Calculated properties

Q: What does DFT-LDA give for CaAl2Si2-type BaMg₂As₂ (P-3m1)?
A: The ΔHf is -0.97 eV/atom.